Q: What does HSE06 give for Cu-site Cr (Cr_Cu) in Cu3Ga3SiSe8 (space group P-4) (Wyckoff position 1a (0, 0, 0))?
A: The transition level ε(+/0) measured from the VBM is 0.88 eV and the transition level ε(+/0) measured down from the CBM is 1.10 eV.